First-principles data

Task: estimate the r2SCAN result for Ni2AuAl (P4/mmm).
Answer: shear modulus 88 GPa and Young's modulus 228 GPa

Q: What does r2SCAN give for RbIn4 (I4/mmm)?
A: The lowest optical phonon at the zone centre (negative if imaginary) is 40.58 cm⁻¹, the resistivity from phonons at 300 K (in the basal plane) is 17.31 μΩ cm, the resistivity from phonons at 300 K (along c) is 60.69 μΩ cm, the electron-phonon coupling constant λ is 0.400 and the electrons' mean free path at 300 K is 10.46 nm.

Q: What does r2SCAN give for tetragonal Ca$_{2}$IrPd$_{3}$Sb$_{4}$ (P$\bar{4}$m2)?
A: The unscreened plasma energy of free electrons is 3.94 eV, the least unscreened plasma energy over polarisations is 2.93 eV, the lowest plasmon is 13.79 eV, the plasmonic quality −ε1/ε2 at 633 nm is 0.73, the sunlight absorbed by an opaque piece is 41 % and the daylight through a 10 nm film is 50 %.

Q: What does r²SCAN+rVV10 with HSE06 band edges give for a tetragonal GeO$_{2}$ (100)/ZnSe$_{2}$ (100) stack?
A: The valence offset (film less substrate) is -3.11 eV and the conduction offset (film less substrate) is -1.02 eV.

Q: What does r2SCAN give for tetragonal K$_{3}$SeF$_{7}$ (P4/mbm)?
A: The electrons per atom (filled shells, K 3p) is 6.0, the band centre from the valence band top (filled shells, K 3p) is -11.09 eV, the electrons per atom (filled shells, Se 4p) is 1.7, the band centre from the valence band top (filled shells, Se 4p) is -6.50 eV, the electrons per atom (filled shells, F 2p) is 5.6 and the band centre from the valence band top (filled shells, F 2p) is -3.05 eV.

Task: estimate the rSCAN result for cubic CoAuAl (F$\bar{4}$3m) (remark: not the ground state).
Answer: net moment 0.62 μB per atom

Q: What does r²SCAN+rVV10 shifted to the HSE06 gap give for K2CeYTe4 (P2/m)?
A: The refractive index at 589 nm (perpendicular to the ab plane) is 2.38, the refractive index at 589 nm (along b) is 2.59 and the refractive index at 589 nm (along a) is 2.60.

Task: estimate the r2SCAN result for monoclinic Ca$_{2}$AgP (P2$_{1}$/m).
Answer: mean Bader basin volume (Ca) 14.6 Å³, mean Bader basin volume (Ag) 32.4 Å³ and mean Bader basin volume (P) 34.5 Å³